Computed values

Calculations on Pd2O2F3 (C2/c) with r²SCAN yield a mean on-site force constant Φ_ii of Pd of 468 N/m, a mean on-site force constant Φ_ii of O of 228 N/m and a mean on-site force constant Φ_ii of F of 120 N/m.